DFT results

Calculations on Zr$_6$N$_6$Te$_2$S (space group P$\bar{3}$1m) with WC yield an electronic DOS in a window of about ±0.4 eV centered on the Fermi energy of 0.079 states/eV per atom.